First-principles data

1. Ge1 Hf2 (I4/mcm, #140), under an applied pressure of 3 GPa: DFT (PBEsol) mean atomic volume 18.4 A^3/atom
2. molybdenum sesquisulfide (P21/m, #11): r²SCAN+rVV10 crystallographic density Dx 5.81 g cm⁻³, formation energy ΔEcp relative to the most competing phases 51 meV atom⁻¹, cohesive energy 5.09 eV/atom, Fermi-level density of states 0.34 per eV per atom [measured: density = 5.91 g/cm³ (288 K)]
3. S1 Se7 Zr4, 2D form: DFT (PBE) ionization energy 5.67 eV
4. As1 Bi1 Po1 S2 (P21/c, #14): r²SCAN+rVV10 ΔEf -0.19 eV/atom
5. Ga2 N8 Si3 Zn3 (P-4, #81), wavelength: 1064: crystal optics for second-harmonic generation (r²SCAN+rVV10's bands, shifted to HSE06's gap) Δn at 1064 nm 0.019
6. F2 Mo1 O4 Pb2 (Aea2, #41): G0W0@r²SCAN (with r²SCAN's spin-orbit coupling added) calculated G0W0+SOC direct band gap 4.12 eV, calculated G0W0+SOC direct–fundamental gap difference 0.02 eV
7. Ag1 In2 Ni1 (Fm-3m, #225): revPBE density of states N(E) averaged over approximately EF ± 0.2 eV 0.274 states/eV per atom, average band velocity magnitude at EF 10.06 10⁵ m/s
8. Be1 Co1 Nb4 (P4/mbm, #127): r2SCAN meta-GGA total magnetic moment per atom 0.00 μB/atom